Computed values

At the r2SCAN+rVV10 with HSE06 band edges level, the cubic CdSe(110)/CsF(100) heterointerface shows a VBO (CdSe relative to CsF) of 2.92 eV and a CBO (CdSe relative to CsF) of -3.03 eV.
According to r2SCAN+rVV10 with HSE06 band edges, the HfSiO₄(100)/Ca₃AsN(110) heterointerface has a VBO (HfSiO₄ relative to Ca₃AsN) of -5.66 eV and a CBO (HfSiO₄ relative to Ca₃AsN) of -0.00564 eV.
At the r2SCAN+rVV10 with HSE06 band edges level, the AlAs(110)/AlInP₂(100) [zincblende (110)] heterointerface, fit 2 (remark: not checked against measurements) shows a VBO (AlAs relative to AlInP₂) of 0.14 eV and a CBO (AlAs relative to AlInP₂) of -0.07 eV.
At the r2SCAN+rVV10 with HSE06 band edges level, P63/mmc InSe(0001) on P-421m BaTe3(100) shows a VBO (InSe relative to BaTe₃) of 0.0391 eV and a CBO (InSe relative to BaTe₃) of -0.222 eV.
According to r2SCAN+rVV10, the MgGeP₂(101)/AgAlSe₂(101) heterointerface, fit 4 (remark: this method missed its lab check) has a VBO (MgGeP₂ relative to AgAlSe₂) of -0.11 eV and a CBO (MgGeP₂ relative to AgAlSe₂) of -0.20 eV.
According to r2SCAN+rVV10 with HSE06 band edges, Fm-3m SrCl2(111) on F-43m InP(111)B has a VBO (SrCl₂ relative to InP) of -4.20 eV and a CBO (SrCl₂ relative to InP) of 1.07 eV.
At the r2SCAN+rVV10 with HSE06 band edges level, the MgSe₂(110)/YOF(0001) heterointerface shows a VBO (MgSe₂ relative to YOF) of 2.52 eV and a CBO (MgSe₂ relative to YOF) of -1.47 eV.
At the r2SCAN+rVV10 with HSE06 band edges level, the CuGaS₂(110)/Rb₂CaH₄(001) heterointerface shows a VBO (CuGaS₂ relative to Rb₂CaH₄) of 0.20 eV and a CBO (CuGaS₂ relative to Rb₂CaH₄) of -2.05 eV.
At the r2SCAN+rVV10 with HSE06 band edges level, the rhombohedral MoS₂(0001)/CuBS₂(110) heterointerface shows a VBO (MoS₂ relative to CuBS₂) of 0.34 eV and a CBO (MoS₂ relative to CuBS₂) of -0.98 eV.
At the r2SCAN+rVV10 with dielectric-dependent hybrid r2SCAN band edges level, P-4m2 Ga2AsP(100) [zincblende (110)] on F-43m CuBr(110) (remark: not checked against measurements) shows a VBO (Ga₂AsP relative to CuBr) of 0.65 eV and a CBO (Ga₂AsP relative to CuBr) of -0.19 eV.
According to r2SCAN+rVV10 with HSE06 band edges, the LaAsTe(001)/YOF(0001) heterointerface has a VBO (LaAsTe relative to YOF) of 4.37 eV and a CBO (LaAsTe relative to YOF) of -1.84 eV.
According to r2SCAN+rVV10 with HSE06 band edges, Pa-3 MgSe2(100) on Fm-3m CaTe(100) has a VBO (MgSe₂ relative to CaTe) of -0.37 eV and a CBO (MgSe₂ relative to CaTe) of 0.27 eV.
According to r2SCAN+rVV10 with HSE06 band edges, Fm-3m SrF2(111) on F-43m BN(110) has a VBO (SrF₂ relative to BN) of -3.36 eV and a CBO (SrF₂ relative to BN) of -0.0795 eV.
According to r2SCAN+rVV10 with HSE06 band edges, the KHgF₃(110)/Zn₂SnO₄(100) [spinel (110)] heterointerface has a VBO (KHgF₃ relative to Zn₂SnO₄) of 0.37 eV and a CBO (KHgF₃ relative to Zn₂SnO₄) of -0.28 eV.
At the r2SCAN+rVV10 with HSE06 band edges level, the ZnSe(100)/YN(100) heterointerface shows a VBO (ZnSe relative to YN) of -0.13 eV and a CBO (ZnSe relative to YN) of 1.15 eV.
According to r2SCAN+rVV10 with HSE06 band edges, the Si₂N₂O(100)/RbAgO(101) heterointerface has a VBO (Si₂N₂O relative to RbAgO) of -2.91 eV and a CBO (Si₂N₂O relative to RbAgO) of 0.86 eV.
According to r2SCAN+rVV10 with HSE06 band edges, the hexagonal MoTe₂(0001)/Ca₄P₂O(001) heterointerface has a VBO (MoTe₂ relative to Ca₄P₂O) of -0.45 eV and a CBO (MoTe₂ relative to Ca₄P₂O) of -1.28 eV.
According to DFT-HSE06, the cubic CdSe(100)/GaSb(100) heterointerface, fit 2 has a VBO (CdSe relative to GaSb) of -1.22 eV.
At the r2SCAN+rVV10 with HSE06 band edges level, the SrGeTeO₆(112̄0)/TiO₂(101) (P4₂/mnm) heterointerface shows a VBO (SrGeTeO₆ relative to TiO₂) of -1.68 eV and a CBO (SrGeTeO₆ relative to TiO₂) of 0.194 eV.
At the r2SCAN+rVV10 with HSE06 band edges level, the Y₂Si₂O₇(110)/YOF(0001) heterointerface shows a VBO (Y₂Si₂O₇ relative to YOF) of -0.25 eV and a CBO (Y₂Si₂O₇ relative to YOF) of -0.29 eV.
At the r2SCAN+rVV10 with HSE06 band edges level, the InSe(0001) (P6₃/mmc)/MnTe(0001) heterointerface shows a VBO (InSe relative to MnTe) of -0.15 eV and a CBO (InSe relative to MnTe) of -0.10 eV.
According to r2SCAN+rVV10 with HSE06 band edges, P4/nmm BaHI(001) on F-43m GaN(110) has a VBO (BaHI relative to GaN) of -0.0135 eV and a CBO (BaHI relative to GaN) of 0.475 eV.
At the r2SCAN+rVV10 with HSE06 band edges level, the trigonal La₂O₃(0001)/SrIn₂O₄(100) heterointerface, fit 2 shows a VBO (La₂O₃ relative to SrIn₂O₄) of 0.130 eV and a CBO (La₂O₃ relative to SrIn₂O₄) of 1.92 eV.
At the r2SCAN+rVV10 level, the Ge(110)/AlInAs₂(100) [zincblende (110)] heterointerface (remark: not checked against measurements) shows a VBO (Ge relative to AlInAs₂) of 0.74 eV and a CBO (Ge relative to AlInAs₂) of -0.03 eV.
At the r2SCAN+rVV10 with HSE06 band edges level, the Bi₂GeTe₄(0001)/PbTi₃O₇(001) heterointerface shows a VBO (Bi₂GeTe₄ relative to PbTi₃O₇) of 1.79 eV.
According to r2SCAN+rVV10 with HSE06 band edges, P63/mmc MoSe2(0001) on F-43m BeTe(110) has a VBO (MoSe₂ relative to BeTe) of 0.164 eV and a CBO (MoSe₂ relative to BeTe) of -0.818 eV.
At the r2SCAN+rVV10 with HSE06 band edges level, Fm-3m Cs2ZrCl6(111) on R-3m RbPrSe2(0001) (remark: 4f levels left out) shows a VBO (Cs₂ZrCl₆ relative to RbPrSe₂) of -3.88 eV and a CBO (Cs₂ZrCl₆ relative to RbPrSe₂) of -1.47 eV.
According to r2SCAN+rVV10 with HSE06 band edges, the t-HfO₂(001)/tetragonal BaTiO₃(100) heterointerface has a VBO (HfO₂ relative to BaTiO₃) of -0.940 eV and a CBO (HfO₂ relative to BaTiO₃) of 2.08 eV.
According to r2SCAN+rVV10 with HSE06 band edges, the Ta₂O₅(110)/TaBO₄(110) heterointerface has a VBO (Ta₂O₅ relative to TaBO₄) of 2.08 eV and a CBO (Ta₂O₅ relative to TaBO₄) of 1.47 eV.
At the r2SCAN+rVV10 with HSE06 band edges level, P63/mmc WSe2(0001) on P63mc GaN(11-20), fit 3 shows a VBO (WSe₂ relative to GaN) of 1.19 eV and a CBO (WSe₂ relative to GaN) of -0.590 eV.
At the r2SCAN+rVV10 with HSE06 band edges level, the hexagonal CdS(112̄0)/HoN(100) heterointerface (remark: 4f levels left out) shows a VBO (CdS relative to HoN) of -1.01 eV and a CBO (CdS relative to HoN) of 0.36 eV.
According to r2SCAN+rVV10 with HSE06 band edges, the Sr₂Nb₂O₇(010)/Ge(110) heterointerface has a VBO (Sr₂Nb₂O₇ relative to Ge) of -3.97 eV and a CBO (Sr₂Nb₂O₇ relative to Ge) of -0.588 eV.